At the LDA (VWN) level, Ni4Ag (C2/m) (remark: another spin order may be lower) shows a magnetic moment of 2.27 μB/formula unit.